Computed values

## Y2CoGa3 [Cm, #8]
r²SCAN+rVV10 results
unit cell volume: 225.3 Å³
number of atoms in the cell: 12

## Sr3OsN3 [Cmcm, #63]
r2SCAN meta-GGA results
unit cell volume (28 atoms): 514.1 Å³
volume per atom: 18.36 Å³